Task: estimate the r2SCAN+U result for NbMoO$_{4}$ in No. 18.
Answer: shear modulus 79 GPa and Young's modulus 209 GPa

Q: What does r2SCAN meta-GGA give for Ti$_{2}$Si in No. 189?
A: The shear modulus is 88.7 GPa, the Young's modulus is 222 GPa, the Poisson ratio is 0.25, the density is 4.38 g/cm³, the hydrostatic bulk modulus is 146 GPa and the universal anisotropy index is 0.26.

Q: What does r2SCAN meta-GGA give for Nb$_{3}$Fe$_{8}$Ir in No. 156?
A: The shear modulus is 84.2 GPa, the Young's modulus is 218 GPa, the Poisson ratio is 0.29, the density is 9.52 g/cm³, the hydrostatic bulk modulus is 175 GPa and the universal anisotropy index is 0.16.

Q: What does r2SCAN meta-GGA give for cadmium tetraphosphide in No. 14?
A: The shear modulus is 32 GPa and the Young's modulus is 83 GPa.

Q: What does r2SCAN meta-GGA give for Sr$_{2}$BiCdO$_{6}$ in No. 14?
A: The shear modulus is 27 GPa and the Young's modulus is 75 GPa.

Task: estimate the r2SCAN meta-GGA result for Ru2Ir in Cmcm.
Answer: shear modulus 190 GPa and Young's modulus 485 GPa

Task: estimate the r2SCAN meta-GGA result for ErRh3Si2 in No. 74.
Answer: shear modulus 103 GPa, Young's modulus 262 GPa, Poisson ratio 0.27, density 9.47 g/cm³, hydrostatic bulk modulus 187 GPa and universal anisotropy index 0.16

Task: estimate the r2SCAN meta-GGA result for Sr$_{4}$Os$_{6}$O$_{19}$ in No. 197.
Answer: shear modulus 51 GPa and Young's modulus 135 GPa

Q: What does r2SCAN+U give for cobalt pyrovanadate in No. 14?
A: The shear modulus is 51 GPa and the Young's modulus is 132 GPa.

Q: What does r2SCAN+rVV10 give for Pt$_{2}$SnSb$_{2}$Te in No. 4?
A: The shear modulus is 68 GPa and the Young's modulus is 171 GPa.

Q: What does r2SCAN+U give for V$_{2}$P$_{3}$O$_{10}$ in No. 11?
A: The shear modulus is 59.5 GPa, the Young's modulus is 154 GPa, the Poisson ratio is 0.29, the density is 3.37 g/cm³, the hydrostatic bulk modulus is 121 GPa and the universal anisotropy index is 0.84.

Q: What does r2SCAN meta-GGA give for IrTaO$_{4}$ in No. 109?
A: The shear modulus is 87 GPa and the Young's modulus is 236 GPa.

Task: estimate the r2SCAN+D4 result for telluronevskite (Bi$_{3}$TeSe$_{2}$) in No. 164.
Answer: shear modulus 17 GPa and Young's modulus 44 GPa

Q: What does r2SCAN meta-GGA give for Sr$_{2}$ZnPN in No. 11?
A: The shear modulus is 36.7 GPa, the Young's modulus is 91.4 GPa, the Poisson ratio is 0.25, the density is 4.37 g/cm³, the hydrostatic bulk modulus is 58.9 GPa and the universal anisotropy index is 0.29.

Task: estimate the r2SCAN meta-GGA result for Y$_{3}$ScZn in No. 63.
Answer: shear modulus 29.7 GPa, Young's modulus 74.3 GPa, Poisson ratio 0.25, density 4.61 g/cm³, hydrostatic bulk modulus 49.5 GPa and universal anisotropy index 0.37

When CdCr2S4 (Fd-3m) is measured, the density is 4.26 g/cm³ (spinel, X-ray).
Q: What does r2SCAN meta-GGA give for cadmium chromium sulfide thiospinel?
A: The shear modulus is 34.5 GPa, the Young's modulus is 91.6 GPa, the Poisson ratio is 0.33, the density is 4.21 g/cm³, the hydrostatic bulk modulus is 89.3 GPa and the universal anisotropy index is 0.65.

Q: What does r2SCAN meta-GGA give for Mn$_{3}$Co$_{4}$Ge in No. 229?
A: The shear modulus is 117 GPa and the Young's modulus is 297 GPa.

Q: What does r2SCAN+rVV10 give for Pb$_{5}$Ti$_{6}$SnO$_{18}$ in No. 99?
A: The shear modulus is 47.1 GPa and the Young's modulus is 119 GPa.

Task: estimate the r2SCAN meta-GGA result for Zr$_{2}$IrAs in No. 11.
Answer: shear modulus 71.3 GPa, Young's modulus 185 GPa, Poisson ratio 0.30, density 9.75 g/cm³, hydrostatic bulk modulus 148 GPa and universal anisotropy index 0.35

Task: estimate the r2SCAN meta-GGA result for Ba$_{6}$Pd$_{3}$Au in No. 11.
Answer: shear modulus 8 GPa and Young's modulus 21 GPa

Q: What does r2SCAN meta-GGA give for Li$_{5}$BO$_{4}$ in No. 59?
A: The shear modulus is 64 GPa and the Young's modulus is 160 GPa.

Task: estimate the r2SCAN+rVV10 result for Ag$_{2}$PSe$_{5}$ in No. 1.
Answer: shear modulus 13.1 GPa, Young's modulus 34.2 GPa, Poisson ratio 0.31, density 5.43 g/cm³, hydrostatic bulk modulus 26.7 GPa and universal anisotropy index 1.2

Q: What does r2SCAN meta-GGA give for MgSi2C2 in R-3m?
A: The shear modulus is 147 GPa and the Young's modulus is 341 GPa.

Q: What does r2SCAN+rVV10 give for SmAuSb$_{2}$ in No. 129?
A: The shear modulus is 33.0 GPa, the Young's modulus is 87.1 GPa, the Poisson ratio is 0.32, the density is 10 g/cm³, the hydrostatic bulk modulus is 79.7 GPa and the universal anisotropy index is 0.33.

Task: estimate the r2SCAN meta-GGA result for Ta$_{6}$CrRh in No. 139.
Answer: shear modulus 84.3 GPa, Young's modulus 225 GPa, Poisson ratio 0.33, density 15.5 g/cm³, hydrostatic bulk modulus 223 GPa and universal anisotropy index 0.03

Task: estimate the r2SCAN meta-GGA result for V3S in P42/nbc.
Answer: shear modulus 101 GPa and Young's modulus 263 GPa

Task: estimate the r2SCAN meta-GGA result for Sr$_{5}$Al$_{9}$ in No. 166.
Answer: shear modulus 34.5 GPa, Young's modulus 82.7 GPa, Poisson ratio 0.20, density 3.20 g/cm³, hydrostatic bulk modulus 46.0 GPa and universal anisotropy index 0.25

Q: What does r2SCAN+rVV10 give for GeSi14C15 in Cm?
A: The shear modulus is 199 GPa and the Young's modulus is 463 GPa.

Q: What does r2SCAN meta-GGA give for Ta$_{4}$Nb$_{3}$Co$_{6}$ in No. 166?
A: The shear modulus is 93 GPa and the Young's modulus is 240 GPa.

Q: What does r2SCAN meta-GGA give for CuAl$_{8}$ in No. 139?
A: The shear modulus is 50.2 GPa, the Young's modulus is 129 GPa, the Poisson ratio is 0.28, the density is 3.36 g/cm³, the hydrostatic bulk modulus is 99.6 GPa and the universal anisotropy index is 0.17.

Q: What does r2SCAN+U give for potassium peroxochromate in No. 121?
A: The shear modulus is 21 GPa and the Young's modulus is 53 GPa.

Q: What does r2SCAN+U give for schafarzikite-type NiSb$_{2}$O$_{4}$?
A: The shear modulus is 22.0 GPa, the Young's modulus is 59.2 GPa, the Poisson ratio is 0.35, the density is 5.75 g/cm³, the hydrostatic bulk modulus is 64.0 GPa and the universal anisotropy index is 4.1.